DFT results

PBEsol predicts that Al2ZnAg2S5 (Cm) has a conventional cell volume of 408.6 Å³ and a number of atoms in the cell of 20.
r²SCAN predicts that Fe8B15C (P1) has a unit cell volume of 169.9 Å³ and a number of atoms in the cell of 24.